First-principles data

Task: estimate the r2SCAN result for intermetallic Mg4RhZn (space group I4/mcm).
Answer: energy above hull (E_hull) 62 meV atom⁻¹, cohesive energy 2.54 eV/atom, electronic density of states at the Fermi level N(E_F) 0.42 per eV per atom, γ_bare 6.00 mJ/(mol K²) and crystallographic density D_x 3.86 g/cm3

Task: estimate the r²SCAN+rVV10 result for GaTiSe3 (space group P21/m).
Answer: energy above hull (E_hull) 83 meV atom⁻¹, cohesive energy 4.18 eV/atom, electronic density of states at the Fermi level N(E_F) 0.17 per eV per atom, γ_bare 1.95 mJ/(mol K²) and crystallographic density D_x 5.01 g/cm3

Task: estimate the r2SCAN result for inverse perovskite Sc3InC.
Answer: energy above hull (E_hull) 0.0 meV atom⁻¹, cohesive energy 5.23 eV/atom, electronic density of states at the Fermi level N(E_F) 0.07 per eV per atom, γ_bare 0.80 mJ/(mol K²) and crystallographic density D_x 4.64 g/cm3

Task: estimate the r2SCAN result for intermetallic BaRuInGa2 (space group P4/mmm).
Answer: energy above hull (E_hull) 65 meV atom⁻¹, cohesive energy 3.74 eV/atom, electronic density of states at the Fermi level N(E_F) 0.55 per eV per atom, γ_bare 6.45 mJ/(mol K²) and crystallographic density D_x 6.73 g/cm3

Task: estimate the r²SCAN+rVV10 result for NpBi (space group Fm-3m).
Answer: energy above hull (E_hull) 0.0 meV atom⁻¹, cohesive energy 4.34 eV/atom, electronic density of states at the Fermi level N(E_F) 0.18 per eV per atom, γ_bare 0.82 mJ/(mol K²) and crystallographic density D_x 11.05 g/cm3

Task: estimate the r2SCAN result for full-Heusler Ru2CrAl (space group Fm-3m).
Answer: energy above hull (E_hull) 6 meV atom⁻¹, cohesive energy 5.29 eV/atom, electronic density of states at the Fermi level N(E_F) 0.72 per eV per atom, γ_bare 6.80 mJ/(mol K²) and crystallographic density D_x 8.92 g/cm3

Q: What does r2SCAN give for the lanthanum aluminum germanide LaAlGe2 (space group P-3m1)?
A: The energy above hull (E_hull) is 5 meV atom⁻¹, the cohesive energy is 4.45 eV/atom, the electronic density of states at the Fermi level N(E_F) is 0.38 per eV per atom, the γ_bare is 3.60 mJ/(mol K²) and the crystallographic density D_x is 5.60 g/cm3.

Q: What does r2SCAN give for the rhodium palladium boride RhPdB (space group C2/m)?
A: The energy above hull (E_hull) is 101 meV atom⁻¹, the cohesive energy is 5.50 eV/atom, the electronic density of states at the Fermi level N(E_F) is 0.45 per eV per atom, the γ_bare is 3.18 mJ/(mol K²) and the crystallographic density D_x is 10.4 g/cm3.

Q: What does r2SCAN give for the niobium iron boride Nb7Fe3B8 (space group P6/mmm)?
A: The energy above hull (E_hull) is 6 meV atom⁻¹, the cohesive energy is 6.73 eV/atom, the electronic density of states at the Fermi level N(E_F) is 0.26 per eV per atom, the γ_bare is 11.2 mJ/(mol K²) and the crystallographic density D_x is 7.56 g/cm3.

Task: estimate the r²SCAN+rVV10 result for La8P3S5 (space group R-3m).
Answer: energy above hull (E_hull) 1 meV atom⁻¹, cohesive energy 6.01 eV/atom, electronic density of states at the Fermi level N(E_F) 0.33 per eV per atom, γ_bare 12.5 mJ/(mol K²) and crystallographic density D_x 5.41 g/cm3

Q: What does r2SCAN give for intermetallic La2Mg4CoRh (space group Amm2)?
A: The energy above hull (E_hull) is 64 meV atom⁻¹, the cohesive energy is 3.35 eV/atom, the electronic density of states at the Fermi level N(E_F) is 0.59 per eV per atom, the γ_bare is 11.04 mJ/(mol K²) and the crystallographic density D_x is 4.82 g/cm3.

Q: What does r2SCAN give for intermetallic BaMgAg2In (space group I-4m2)?
A: The energy above hull (E_hull) is 77 meV atom⁻¹, the cohesive energy is 2.67 eV/atom, the electronic density of states at the Fermi level N(E_F) is 0.54 per eV per atom, the γ_bare is 6.40 mJ/(mol K²) and the crystallographic density D_x is 6.14 g/cm3.

Task: estimate the r2SCAN result for intermetallic Ti5VRh4 (space group P4/mmm).
Answer: energy above hull (E_hull) 40 meV atom⁻¹, cohesive energy 5.66 eV/atom, electronic density of states at the Fermi level N(E_F) 0.93 per eV per atom, γ_bare 21.9 mJ/(mol K²) and crystallographic density D_x 7.86 g/cm3

Q: What does r²SCAN+rVV10 give for the iron tantalum selenide FeTaSe3 (space group P21/m)?
A: The energy above hull (E_hull) is 11 meV atom⁻¹, the cohesive energy is 4.98 eV/atom, the electronic density of states at the Fermi level N(E_F) is 0.10 per eV per atom, the γ_bare is 1.15 mJ/(mol K²), the crystallographic density D_x is 7.19 g/cm3 and the E_form (SOC) is -0.703 eV/atom.

Q: What does r2SCAN give for intermetallic Hf3Ni8Cu (space group R3m)?
A: The energy above hull (E_hull) is 48 meV atom⁻¹, the cohesive energy is 5.43 eV/atom, the electronic density of states at the Fermi level N(E_F) is 0.73 per eV per atom, the γ_bare is 20.6 mJ/(mol K²), the crystallographic density D_x is 11.5 g/cm3 and the E_form (SOC) is -0.420 eV/atom.

Task: estimate the r2SCAN result for intermetallic Y6RhAl2 (space group P-62m).
Answer: energy above hull (E_hull) 46 meV atom⁻¹, cohesive energy 4.57 eV/atom, electronic density of states at the Fermi level N(E_F) 0.95 per eV per atom, γ_bare 20.25 mJ/(mol K²) and crystallographic density D_x 4.74 g/cm3

Q: What does r2SCAN give for TiNb2Ge2 (space group P4/mbm)?
A: The energy above hull (E_hull) is 21 meV atom⁻¹, the cohesive energy is 5.67 eV/atom, the electronic density of states at the Fermi level N(E_F) is 0.27 per eV per atom, the γ_bare is 3.20 mJ/(mol K²) and the crystallographic density D_x is 7.67 g/cm3.

Q: What does r2SCAN give for intermetallic Sr2Mg6In3 (space group P-62m)?
A: The energy above hull (E_hull) is 60 meV atom⁻¹, the cohesive energy is 2.14 eV/atom, the electronic density of states at the Fermi level N(E_F) is 0.54 per eV per atom, the γ_bare is 14.1 mJ/(mol K²) and the crystallographic density D_x is 3.52 g/cm3.

Q: What does r²SCAN+rVV10 give for the yttrium indium sulfide Y2InS (space group R3m)?
A: The energy above hull (E_hull) is 84 meV atom⁻¹, the cohesive energy is 4.99 eV/atom, the electronic density of states at the Fermi level N(E_F) is 0.52 per eV per atom, the γ_bare is 4.88 mJ/(mol K²) and the crystallographic density D_x is 5.40 g/cm3.

Q: What does r2SCAN give for intermetallic Rh3PdSn2 (space group Cmmm)?
A: The energy above hull (E_hull) is 81 meV atom⁻¹, the cohesive energy is 4.83 eV/atom, the electronic density of states at the Fermi level N(E_F) is 0.58 per eV per atom, the γ_bare is 8.22 mJ/(mol K²), the crystallographic density D_x is 11.39 g/cm3 and the E_form (SOC) is -0.333 eV/atom.

Task: estimate the r2SCAN result for RhGe4P4 (space group P1).
Answer: energy above hull (E_hull) 81 meV atom⁻¹, cohesive energy 4.05 eV/atom, electronic density of states at the Fermi level N(E_F) 0.35 per eV per atom, γ_bare 7.38 mJ/(mol K²) and crystallographic density D_x 5.14 g/cm3

Q: What does r2SCAN give for intermetallic FeNiAl2 (space group P4/mmm)?
A: The energy above hull (E_hull) is 51 meV atom⁻¹, the cohesive energy is 4.56 eV/atom, the electronic density of states at the Fermi level N(E_F) is 0.51 per eV per atom, the γ_bare is 4.84 mJ/(mol K²) and the crystallographic density D_x is 5.95 g/cm3.

Task: estimate the r2SCAN result for DyCo6Ge6 (space group P6/mmm).
Answer: energy above hull (E_hull) 78 meV atom⁻¹, electronic density of states at the Fermi level N(E_F) 0.23 per eV per atom, γ_bare 7.2 mJ/(mol K²), crystallographic density D_x 9.14 g/cm3 and non-4f contribution to the total magnetic moment 0.00 μB per formula unit

Q: What does r²SCAN+rVV10 give for the samarium yttrium indium telluride Sm2YIn3Te6 (space group C2/m) (remark: 4f levels left out)?
A: The energy above hull (E_hull) is 27 meV atom⁻¹, the electronic density of states at the Fermi level N(E_F) is 0.019 per eV per atom, the γ_bare is 0.6 mJ/(mol K²), the crystallographic density D_x is 6.14 g/cm3 and the E_form (SOC) is -1.136 eV/atom.